First-principles data

ScZrSe [Cmcm] by r2SCAN -> elastic stiffness C44 47.2 GPa, elastic stiffness C55 32.3 GPa, elastic stiffness C66 68.3 GPa